Ga2V6Si3 (Ibam) / PBE / volume of the unit cell (44 atoms): 599.7 Å³
LiIn2AlCl6 (Fm-3m) / PBEsol / unit cell volume (40 atoms): 895.9 Å³
AlNb2Ti (P4_2/mmc) / r2SCAN / volume of the conventional unit cell (8 atoms): 137.2 Å³
In4IrNiSr2 (Amm2) / r2SCAN / unit cell volume (Z = 2): 381.9 Å³
AlGa2In3P6 (P3m1) / GFN1-xTB (tight binding) / volume of the conventional unit cell (Z = 1): 288.3 Å³ / volume per atom: 24.03 Å³
CuFe2Sc3 (P4/mmm) / PBEsol / cell volume (Z = 1): 91.30 Å³ / volume per atom: 15.22 Å³
AgCo (P2_1/m) / EAM (force field) (remark: doubtful) / cell volume: 57.21 Å³ / number of atoms in the cell: 4
Nb2Ta (Cmmm) / r2SCAN / cell volume: 216.4 Å³ / number of atoms in the cell: 12 / volume per atom: 18.03 Å³
ScPt2Cu (I4/mmm) / HSE12s / conventional cell volume: 122.5 Å³ / number of atoms in the cell: 8 / volume per atom: 15.31 Å³
Pb2LiF5 (I4_1/a) / r2SCAN / unit cell volume: 451.5 Å³ / number of formula units Z: 4
ZnTa (P4/nmm) / PET-OMat-S (machine-learned potential) / unit cell volume (4 atoms): 68.27 Å³
Zn3Cd3S2Se4 (Cm) / Stillinger-Weber (force field) / cell volume (Z = 2): 581.0 Å³